According to r2SCAN, the (111) surface plane of orthorhombic MgVO₃ [Cmcm, orthorhombic] has an adsorption energy of whole H2O in the try's functional of -0.81 eV.